Simulation summary

| Formula | Symmetry | Theory | Cell volume per atom [Å³/atom] |
|---|---|---|---|
| monoclinic Ca2Fe2Si2N | C2/m, No. 12 | DFT (r2SCAN) | 16.1 |